First-principles data

Experimentally, WO3 (P21/c) has a smallest direct gap of 3.5 eV (direct optical gap, photoelectrochemical). Within TASK, gamma-tungstia (at the r²SCAN equilibrium geometry) is found to have a calculated least direct gap of 2.42 eV.